Computed values

When B(01-12) [R-3m] grown on LiTa3O8(010) [C2/c] is calculated with r2SCAN+rVV10, the interfacial work of separation is 2.40 J/m², the shortest film–substrate distance is 1.42 Å and the interfacial dipole energy is -0.01 eV. When pyroxmangite (MnSiO3) [P-1, No. 2] is calculated with r2SCAN+U, the density ρ is 3.75 g/cm^3 and the energy above the convex hull of competing phases is -5 meV/atom. In experiments on MnSiO3 (rhodonite, triclinic, P-1), the density is 3.72 g/cm³. We ran r2SCAN on CeRhSiH [P4/nmm] and found that its average volume per atom is 16 Å^3/atom. When PbGe0.5Hf0.5O3/BaTi0.5Hf0.5O3 grown on NdScO3(001) is calculated with a dielectric-dependent hybrid + SOC, the valence band offset ΔEv (positive if lower in BaTi0.5Hf0.5O3) is 0.824 eV, the calculated energy gap of PbGe0.5Hf0.5O3 is 3.257 eV and the calculated energy gap of BaTi0.5Hf0.5O3 is 4.248 eV. When the Cl_{i} defect in ZrO2 [Pca21, No. 29] (optimal growth conditions for forming the defect) is calculated with r2SCAN with HSE06 band edges (remark: further charges may be stable), the formation energy with the Fermi level at midgap is 4.94 eV. When CaSrMgMoO6 [F-43m, No. 216] is calculated with LDA, the average volume per atom is 12 Å^3/atom. When FeGeSi30 [P1, No. 1] is calculated with r2SCAN, the hull distance is 107 meV/atom, the cohesive energy Ec is 4.56 eV per atom and the density ρ is 2.51 g/cm^3. When Cs2MnH6 [P63mc, No. 186] is calculated with r2SCAN, the average volume per atom is 19 Å^3/atom. When Cs4AgAuBr2 [I4/mmm, No. 139] is calculated with r2SCAN+rVV10, the E_form is -1.0 eV per atom. When Ni2AgSi4 [R-3m] is calculated with r2SCAN, the reflectivity (450 nm) is 49 %, the reflectivity (550 nm) is 48 %, the reflectivity (633 nm) is 46 % and the reflectivity (650 nm) is 45 %. We ran r2SCAN on Hf2Rh [I4/mmm, No. 139] and found that its interband ε2 averaged over 800–2500 nm is 30. We ran r2SCAN on Ti4Ta2Nb2W [P-1] and found that its 3d-projected electron count per Ti site in the occupied bands is 2.8, its occupied Ti 3d band center relative to the Fermi level is -1.28 eV, its 5d-projected electron count per Ta site in the occupied bands is 4.1, its occupied Ta 5d band center relative to the Fermi level is -1.77 eV, its 4d-projected electron count per Nb site in the occupied bands is 4.5 and its occupied Nb 4d band center relative to the Fermi level is -1.60 eV. When Ba2Cu2AlF12 [P-1] is calculated with r2SCAN, the E_form is -3.2 eV per atom. When CaGa2TiO6 [R3] is calculated with MACE-MPA-0 (machine-learned potential), the Hill shear modulus is 54.03 GPa, the Young's modulus (Voigt–Reuss–Hill average) is 145.2 GPa, the single-crystal elastic constant C11 is 266.8 GPa, the single-crystal elastic constant C12 is 150.4 GPa, the single-crystal elastic constant C13 is 85.11 GPa and the single-crystal elastic constant C33 is 232.8 GPa. When the 2p core orbital of zinc in BaZnF4 [Cmc21, No. 36] (reference: zinc, in space group 194) is calculated with r2SCAN, the EB measured from E_VBM is 1019.39 eV, the core-electron binding energy shift (ΔCEBE) is -2.41 eV, the core-level shift excluding final-state screening is -5.70 eV and the screening contribution to the core-level shift is 3.28 eV. When Co2C [Pnnm, No. 58] is calculated with r2SCAN, the DOS at EF is 0.46 per eV per atom. When SrCu2In2 [C2/m, No. 12] is calculated with r2SCAN, the imaginary dielectric function ε2 (interband only) at 0.5 eV is 44, the imaginary dielectric function ε2 (interband only) at 0.75 eV is 38, the imaginary dielectric function ε2 (interband only) at 1 eV is 22, the imaginary dielectric function ε2 (interband only) at 1.25 eV is 20, the imaginary dielectric function ε2 (interband only) at 1.5 eV is 20 and the imaginary dielectric function ε2 (interband only) at 2 eV is 9.9. We ran r2SCAN + SOC on positive charge carriers (holes) in SrLaAlO4 [I4mm, No. 107] and found that its maximum power factor per unit relaxation time (PF/τ) at 300 K is 28 ×10¹⁰ W/(m K² s), its maximum power factor per unit relaxation time (PF/τ) at 600 K is 52 ×10¹⁰ W/(m K² s) and its maximum power factor per unit relaxation time (PF/τ) at 900 K is 63 ×10¹⁰ W/(m K² s). When BaSrAu2Ga2Sn4 [Amm2, No. 38] is calculated with HSE06, the average volume per atom is 26 Å^3/atom. When IrPtNi2Al4 [I4mm, No. 107] is calculated with LDA, the near-Fermi-level density of states (DOS, window half-width ≈ 0.2 eV) is 0.445 states/eV per atom. When NbV2Si [Ama2, No. 40] ((100) in-plane biaxial strain of +1%) is calculated with PBEsol, the average volume per atom is 14 Å^3/atom. We ran r2SCAN on the neutral V_{Pt} defect in ordered W0.5Mo0.5Pt [P4/mmm, No. 123] (supercell of 32 atoms) and found that its average outward movement of the atoms coordinating the defect site is -0.058 Å and its largest displacement of a host atom is 0.084 Å. We ran N12 on TiMnSb [P4/nmm, No. 129] and found that its average volume per atom is 16 Å^3/atom. When Cs2Al(NO3)5 [P3121, No. 152] is calculated with r2SCAN, the 5p-projected electron count per Cs site in the occupied bands is 6.0, the barycentre of the filled part of the Cs 5p band referenced to the valence band edge Ev is -5.40 eV, the 3p-projected electron count per Al site in the occupied bands is 0.8, the barycentre of the filled part of the Al 3p band referenced to the valence band edge Ev is -7.60 eV, the 2p-projected electron count per N site in the occupied bands is 1.8 and the barycentre of the filled part of the N 2p band referenced to the valence band edge Ev is -7.74 eV.